Task: estimate the r2SCAN result for PrPt2Si (Pnma).
Answer: unit-cell volume 299.5 Å³ and number of atoms in the cell 16